First-principles data

r2SCAN+U run on La2CuTcO6 (P21/c) finished: unit cell volume = 253.8 Å³, number of atoms in the cell = 20
r2SCAN+SOC run on Ba3Zn2P4 (C2/m) finished: unit cell volume (18 atoms) = 466.6 Å³
PET-OMat-S+D3(BJ) (machine-learned potential) run on WMoSe2Te2 (P-6m2) finished: conventional cell volume = 131.8 Å³, number of formula units Z = 1
MACE-MPA-0 (machine-learned potential) run on ZnAl (Cm) finished: unit cell volume (Z = 6) = 191.8 Å³, volume per atom = 15.99 Å³
LDA run on SiN2 (Pa-3) finished: cell volume = 86.35 Å³, number of atoms in the cell = 12
r²SCAN run on orthorhombic thallium pertechnetate finished: unit-cell volume = 431.5 Å³, number of atoms in the cell = 24, volume per atom = 17.98 Å³
r²SCAN run on LiAc2SbS6 (P21/c) finished: volume of the conventional unit cell (Z = 2) = 474.4 Å³
PBE run on Mn6Rh2Zn5 (I-42m) finished: cell volume V (Z = 4) = 735.8 Å³